Calculated properties

Q: What does DFT-r2SCAN give for Zr2Co2Zn [P4/mbm]?
A: The ħω_p is 2.57 eV, the square root of the mean-square Fermi velocity is 2.68 ×10⁵ m/s, the product of resistivity and mean free path is 21.3 ×10⁻¹⁶ Ω m², the lowest Drude plasma frequency is 2.32 eV, the maximum plasma frequency is 2.99 eV and the resistivity–mean free path product along the best axis is 16.6 ×10⁻¹⁶ Ω m².

Task: estimate the DFT-r2SCAN result for LaRhPdGa2 [P4/nmm].
Answer: ħω_p 3.96 eV, square root of the mean-square Fermi velocity 5.03 ×10⁵ m/s, product of resistivity and mean free path 17.1 ×10⁻¹⁶ Ω m², lowest Drude plasma frequency 3.08 eV, maximum plasma frequency 4.33 eV and resistivity–mean free path product along the best axis 14.3 ×10⁻¹⁶ Ω m²